Computed values

2D heterostructure MoSSe/PtSeS by r2SCAN+rVV10 → E_b 16.34 meV Å⁻², interface spacing 3.424 Å, interfacial dipole step ΔV -0.145 eV
2D heterostructure MoTeSe/PtTe2 by r2SCAN+rVV10 → E_b 16.2 meV Å⁻², interface spacing 3.59 Å, interfacial dipole step ΔV 0.0999 eV
2D heterostructure PtSSe/WSi2N4 by r2SCAN+rVV10 → E_b 17.48 meV Å⁻², interface spacing 3.405 Å, interfacial dipole step ΔV 0.159 eV
Bi2Te3 on Sb2Te2Se by r2SCAN+rVV10 (remark: unreliable, as it has next to no gap) → E_b 14.89 meV Å⁻², interface spacing 3.561 Å